## Bi-doped TiO2 glass (12 cation % Bi)
r²SCAN+rVV10 results
remark: a learned potential made the glass; this method failed its lab check; its conductivities tend to be low
Allen-Feldman thermal conductivity at 300 K: 1.09 W/(m K)
thermal diffusivity at 300 K: 0.421 mm²/s

## germanium-antimony-tellurium-selenium glass (47 at.% Ge, 9 at.% Sb, 15 at.% Te and 29 at.% Se)
r²SCAN+rVV10 results
remark: a learned potential made the glass; this method failed its lab check; its conductivities tend to be low
Allen-Feldman thermal conductivity at 300 K: 0.188 W/(m K)
thermal diffusivity at 300 K: 0.132 mm²/s

## amorphous Hf74Ta18Ge8 oxide
r²SCAN+rVV10 results
remark: a learned potential made the glass; this method failed its lab check; its conductivities tend to be low
Allen-Feldman thermal conductivity at 300 K: 0.786 W/(m K)
thermal diffusivity at 300 K: 0.321 mm²/s

## Ba-Te-O glass (cation ratio Ba:Te = 45:55)
r²SCAN+rVV10 results
remark: a learned potential made the glass; this method failed its lab check; its conductivities tend to be low
Allen-Feldman thermal conductivity at 300 K: 0.369 W/(m K)
thermal diffusivity at 300 K: 0.211 mm²/s